Pd6Ge2Bi (space group P-62c) was studied in r2SCAN+rVV10, where its formation enthalpy equals -0.4 eV per atom. RhPtIn (space group P63/mmc) was studied in HSE06, where its calculated band gap equals 0.0 eV. Within r2SCAN+SOC, electrons in PbTi2O6 (space group C2/m) is found to have a 300 K Seebeck coefficient when doped to 1e+18 carriers per cubic centimeter of -462 uV/K, a 300 K Seebeck coefficient when doped to 1e+19 carriers per cubic centimeter of -268 uV/K, a 300 K Seebeck coefficient when doped to 1e+20 carriers per cubic centimeter of -106 uV/K and a 300 K Seebeck coefficient when doped to 1e+21 carriers per cubic centimeter of -43 uV/K. Within r²SCAN, rhombohedral CdSnO3 ((10-10) biaxial strain, ε = +2.4%) is found to have an average volume per atom of 13 Å3/atom. Cu2HgMnS4 (space group I-42m) was studied in r²SCAN, where its ρλ along the worst axis equals 38.4 ×10⁻¹⁶ Ω m² and its degree of transport spin polarisation equals 100 %. Sr2Au2BiP (space group P-6m2) was studied in r2SCAN+rVV10, where its average Bader volume per Sr atom equals 19.3 Å^3, its average Bader volume per Au atom equals 28.9 Å^3, its average Bader volume per Bi atom equals 33.2 Å^3 and its average Bader volume per P atom equals 28.0 Å^3. Within DD-RSH-CAM, alpha-SnS ((100) biaxial strain, ε = +2%) (remark: doubtful: the result may owe much to the strain of another method's geometry) is found to have a calculated band gap of 1.6 eV. Experimentally, unstrained SnS (herzenbergite, Pnma) has a band gap of 1.1 eV (indirect). Within r2SCAN with HSE06 band edges, Au in contact with AlGaAs2(001) (remark: this method failed a lab check: a barrier's change between two contacts on one III–V crystal; this method failed a lab check: a barrier's change between two nitrides or other such compounds on Si or Ge) is found to have an n-type barrier height of 1.11 eV and a p-type barrier height of 0.633 eV. Within r2SCAN with HSE06 band edges, a H-site vacancy (V_H) in LiCa7Ge3H3 (space group Pnma) (Wyckoff position 4c at (0.25, 0.25, 0.04), growth conditions giving the defect its lowest formation energy) is found to have a midgap formation energy of 0.23 eV. Hf5Zr2N2 (010) (space group C2/m) was studied in r²SCAN, where its γ_surf equals 1.7 J m⁻². Mg3Al4Hf(HPO4)4(PO4)4·8H2O (space group P1) was studied in r²SCAN, where its K_0 equals 43 GPa. Sr2YGeS5 (space group Cmc21) was studied in r²SCAN, where its formation enthalpy equals -1.8 eV per atom. La8MgAl2 (space group Immm) was studied in r²SCAN, where its mean net atomic charge of La from Bader analysis equals 0.48 e, its mean net atomic charge of Mg from Bader analysis equals -0.62 e and its mean net atomic charge of Al from Bader analysis equals -1.59 e. Within r²SCAN, Sc3Sn7 (space group Cmmm) is found to have a L* value of 84, a CIE a* of 0.00, a CIE 1976 b* coordinate of 1 and a chroma C* of 1. MnFe14Co (space group Cmmm) (-1% axial strain in the [100] direction) was studied in PBEsol, where its total magnetic moment per atom equals 2.1 Bohr magnetons per atom. Within r2SCAN+rVV10, Cd2ICl3 (space group Cm) is found to have a min. optical phonon freq. at Γ (imag. as negative) of 17.32 cm-1.